Computed values

* FeW2Ta3 in P4/mmm, neutral iron monovacancy, supercell of 24 atoms: PBEsol+DMFT largest lasting moment of a d shell in the paramagnet 0.468 μB, largest instantaneous moment of a d shell 1.840 μB